Task: estimate the PBEsol+D3(BJ) result for trigonal BaAlSnH (No. 156).
Answer: volume of the conventional unit cell (4 atoms) 89.62 Å³

Q: What does PBEsol give for orthorhombic IrCuAl2 (No. 67)?
A: The unit cell volume (16 atoms) is 211.8 Å³.

Task: estimate the PBEsol result for trigonal NiTeSe (No. 156).
Answer: unit cell volume (3 atoms) 58.01 Å³ and volume per atom 19.34 Å³

Q: What does PBEsol give for rhombohedral MnNiSe3 (No. 148) (remark: not the ground state)?
A: The unit-cell volume (hexagonal axes, 30 atoms) is 509.6 Å³.

Task: estimate the r2SCAN result for rhombohedral GaSi3P (No. 160).
Answer: cell volume (hexagonal axes) 606.6 Å³, number of formula units Z 6 and volume per atom 20.22 Å³

Q: What does r2SCAN give for Ca2MgCd2 (P4/mbm)?
A: The unit cell volume is 285.0 Å³ and the number of atoms in the cell is 10.

Q: What does PET-MAD-S 1.6 (machine-learned potential) give for scheelite-type BaWO4 (No. 88)?
A: The unit cell volume (Z = 4) is 403.5 Å³.

Task: estimate the r²SCAN+rVV10 result for triclinic AuClF (No. 2).
Answer: unit-cell volume 111.6 Å³ and number of atoms in the cell 6